defect chalcopyrite Ga₂MnSe₄ / PBEsol+DMFT at 600 K / proportion of states on the magnetic ions at that gap's poorer edge: 0.0 %
orthorhombic IInO (space group Pmmn) / HSE06+D3 / average volume per atom: 23.3 Å³/atom
tetragonal CdH₂Li (space group P4/mmm) / MACE-MPA-0 (machine-learned potential) / G_VRH: 14.24 GPa / Young's modulus E in the Hill approximation: 37.68 GPa / elastic tensor component C11: 71.31 GPa / elastic tensor component C12: 44.55 GPa / elastic tensor component C13: 8.66 GPa / elastic tensor component C33: 62.47 GPa
MgNiH6 (space group P42/mmc) / DFT (r2SCAN) / theoretical direct gap E_g^dir: 2.90 eV
rhombohedral NaS₂Ti (space group R3̄m) / PET-OMAD-S (machine-learned potential) (remark: without LO-TO splitting) / top zone-centre optical mode: 385 cm^-1
triclinic C₅H₁₀PN (space group P1) / r²SCAN+D4 / magnetization M: 0.00 μ_B/atom
rhombohedral CSi₇ (space group R3m) / GFN1-xTB (tight binding) / average volume per atom: 19.3 Å³/atom
Ti2PoO6 (space group P-31m) / hybrid DFT (HSE06) / heat of formation: -2.43 eV atom⁻¹